Simulation summary

crystal & symmetry & system & method & remark & result \\
\hline
WTiC & R3m & - & GGA-PBEsol & doubtful: the cell is unstable against strain in DFT & elastic stiffness c11 370.6 GPa; elastic stiffness c12 152.6 GPa; elastic stiffness c13 178.2 GPa; elastic stiffness c33 360.9 GPa; elastic stiffness c44 -55.61 GPa \\
HfSiC2 & P-4m2 & -2% biaxial strain in the (001) plane & GGA-PBEsol & - & elastic stiffness c11 360.4 GPa; elastic stiffness c12 60.38 GPa; elastic stiffness c13 139.1 GPa; elastic stiffness c33 326.1 GPa; elastic stiffness c44 -4.40 GPa; strain energy 9.506 meV atom⁻¹ \\